formula; space group; theory; result
BiSr; C2/m, No. 12; r2SCAN+rVV10; "average net Bader charge per Sr atom 1.35 e; average net Bader charge per Bi atom -1.35 e"
Cr3FeO24P6; P1, No. 1; r2SCAN+U; "average net Bader charge per Fe atom 2.11 e; average net Bader charge per Cr atom 2.27 e; average net Bader charge per P atom 3.90 e; average net Bader charge per O atom -1.35 e"
La2P4Pd3Zn; P-4m2, No. 115; r²SCAN; "average net Bader charge per La atom 1.64 e; average net Bader charge per Pd atom -0.37 e; average net Bader charge per Zn atom 0.47 e; average net Bader charge per P atom -0.66 e"
AlY3; Immm, No. 71; r²SCAN; average net Bader charge per Al atom -2.18 e
AgRbSe; P6_3/mmc, No. 194; r2SCAN+rVV10; "average net Bader charge per Rb atom 0.78 e; average net Bader charge per Ag atom 0.14 e; average net Bader charge per Se atom -0.92 e"
Pt3Sb; I4/mmm, No. 139; r²SCAN; "average net Bader charge per Pt atom -0.34 e; average net Bader charge per Sb atom 1.03 e"
CsS2Te; P2/c, No. 13; r2SCAN+rVV10; "average net Bader charge per Cs atom 0.82 e; average net Bader charge per Te atom 0.80 e; average net Bader charge per S atom -0.81 e"
Fe5Hf6Ir; Cmmm, No. 65; r²SCAN; "average net Bader charge per Hf atom 1.36 e; average net Bader charge per Fe atom -1.18 e; average net Bader charge per Ir atom -2.28 e"
Ir6PSc2; Fm-3m, No. 225; r²SCAN; "average net Bader charge per Sc atom 1.71 e; average net Bader charge per Ir atom -0.63 e; average net Bader charge per P atom 0.37 e"
Cu2C4N2H4SI2; P-1; r2SCAN+rVV10; "average net Bader charge per Cu atom 0.45 e; average net Bader charge per C atom 0.45 e; average net Bader charge per N atom -1.30 e; average net Bader charge per H atom 0.22 e; average net Bader charge per S atom -0.05 e; average net Bader charge per I atom -0.47 e"
OSr; Pm-3m, No. 221; r²SCAN; "average net Bader charge per Sr atom 1.53 e; average net Bader charge per O atom -1.53 e"
IrNbO6Sr2; Fm-3m, No. 225; r²SCAN; "average net Bader charge per Sr atom 1.65 e; average net Bader charge per Ir atom 1.57 e; average net Bader charge per Nb atom 2.76 e; average net Bader charge per O atom -1.27 e"
KMnSbSe3; P2_1/m, No. 11; r2SCAN+rVV10; "average net Bader charge per K atom 0.82 e; average net Bader charge per Mn atom 1.03 e; average net Bader charge per Sb atom 1.05 e; average net Bader charge per Se atom -0.97 e"
AgCa4Pt2; R-3m, No. 166; r²SCAN; "average net Bader charge per Ca atom 1.32 e; average net Bader charge per Pt atom -2.21 e; average net Bader charge per Ag atom -0.86 e"
U3B2C4; Immm; r²SCAN; "average net Bader charge per U atom 1.95 e; average net Bader charge per B atom 0.90 e; average net Bader charge per C atom -1.91 e"
C23H32O6; P1; r2SCAN+rVV10; "average net Bader charge per C atom 0.17 e; average net Bader charge per H atom 0.10 e; average net Bader charge per O atom -1.21 e"